Computed values

r2SCAN+rVV10 run on BaSrAs4 (Pm) finished: mean Bader basin volume (Ba) = 26.7 Å³, mean Bader basin volume (Sr) = 19.2 Å³, mean Bader basin volume (As) = 29.1 Å³